{"compound": "Ta5VPdAu", "space_group": "Pm", "system": "2 + 2 superlattice", "method": "r²SCAN", "Au–neighbour distance averaged over the 12 closest atoms [Å]": 2.885, "Pd–neighbour distance averaged over the 12 closest atoms [Å]": 2.868}